[HSE06 hybrid DFT] LiCa2InCl6 (R3): theoretical bandgap energy = 4.3 eV